| crystal | space group | functional | result |
|---|---|---|---|
| strontium iridium carbide Sr2IrC | #71 | r2SCAN+rVV10 | maximum ρλ over the transport axes 66.6 ×10⁻¹⁶ Ω m² |
| Y6BiSb3Se2 | #12 | r2SCAN+rVV10 | maximum ρλ over the transport axes 27.1 ×10⁻¹⁶ Ω m² |
| Ca-Pd-Al compound Ca3Pd5Al6 | #59 | r2SCAN | maximum ρλ over the transport axes 45.0 ×10⁻¹⁶ Ω m² |
| Sc-Pd-Au compound ScPdAu | #107 | r2SCAN | maximum ρλ over the transport axes 14.0 ×10⁻¹⁶ Ω m² |
| La2RuCu2 | C2/m | r2SCAN | maximum ρλ over the transport axes 29.2 ×10⁻¹⁶ Ω m² |
| strontium nickel silicide SrNiSi | #14 | r2SCAN | maximum ρλ over the transport axes 51.3 ×10⁻¹⁶ Ω m² |
| AgSn2SeS3 | #166 | r2SCAN+rVV10 | maximum ρλ over the transport axes 29.6 ×10⁻¹⁶ Ω m² |
| Ti5H6 | Immm | r2SCAN | maximum ρλ over the transport axes 35.8 ×10⁻¹⁶ Ω m²; current spin polarisation P 2 % |
| magnesium scandium zirconium nitride MgScZr2N4 | #74 | r2SCAN | maximum ρλ over the transport axes 19.1 ×10⁻¹⁶ Ω m² |
| Zr-Zn-Ga compound Zr2ZnGa | #123 | r2SCAN | maximum ρλ over the transport axes 24.5 ×10⁻¹⁶ Ω m² |
| Sc4CuAg3 | P4/mmm | r2SCAN | maximum ρλ over the transport axes 12.6 ×10⁻¹⁶ Ω m² |
| Y5InTe4 | I4/m | r2SCAN+rVV10 | maximum ρλ over the transport axes 28.6 ×10⁻¹⁶ Ω m² |